Simulation summary

[DFT-r2SCAN] Zr5Rh4Pd (space group P4/mmm): mean Bader charge (Zr) = 1.57 e, mean Bader charge (Rh) = -1.60 e, mean Bader charge (Pd) = -1.45 e
[DFT-r2SCAN] hexagonal Al3RuMg2 (space group P63/mmc): mean Bader charge (Mg) = 1.58 e, mean Bader charge (Ru) = -4.45 e, mean Bader charge (Al) = 0.43 e
[DFT-r2SCAN] K2Zn3SiAs4 (space group C222): mean Bader charge (K) = 0.81 e, mean Bader charge (Zn) = 0.55 e, mean Bader charge (Si) = 0.97 e, mean Bader charge (As) = -1.06 e
[DFT-r2SCAN] orthorhombic Co4La3 (space group Immm): mean Bader charge (La) = 1.20 e, mean Bader charge (Co) = -0.90 e
[r²SCAN+U] Rb4CaMn3F12 (space group Im-3m): mean Bader charge (Rb) = 0.90 e, mean Bader charge (Ca) = 1.65 e, mean Bader charge (Mn) = 1.64 e, mean Bader charge (F) = -0.85 e
[DFT-r2SCAN] orthorhombic ReCa2RbN4 (space group Pmn21): mean Bader charge (Rb) = 0.77 e, mean Bader charge (Ca) = 1.52 e, mean Bader charge (Re) = 2.26 e, mean Bader charge (N) = -1.52 e
[DFT-r2SCAN] cubic Zn4AgSc (space group F-43m): mean Bader charge (Sc) = 1.52 e, mean Bader charge (Ag) = -0.35 e, mean Bader charge (Zn) = -0.29 e
[r²SCAN+rVV10] monoclinic CuFr4Sb2Cl12 (space group C2/m): mean Bader charge (Fr) = 0.89 e, mean Bader charge (Cu) = 0.90 e, mean Bader charge (Sb) = 1.71 e, mean Bader charge (Cl) = -0.66 e
[DFT-r2SCAN] Ca2Ir2Sn3 (space group C2/m): mean Bader charge (Ca) = 1.39 e, mean Bader charge (Ir) = -1.56 e, mean Bader charge (Sn) = 0.11 e
[r²SCAN+rVV10] monoclinic C4H10N2S (space group P21/c): mean Bader charge (C) = 0.46 e, mean Bader charge (H) = 0.09 e, mean Bader charge (N) = -1.28 e, mean Bader charge (S) = -0.16 e
[DFT-r2SCAN] rhombohedral ZnAu2PtBa6 (space group R3): mean Bader charge (Ba) = 1.04 e, mean Bader charge (Pt) = -1.85 e, mean Bader charge (Au) = -1.52 e, mean Bader charge (Zn) = -1.37 e
[DFT-r2SCAN] cubic Li9NS3 (space group Pm-3m): mean Bader charge (Li) = 0.87 e, mean Bader charge (N) = -2.47 e, mean Bader charge (S) = -1.78 e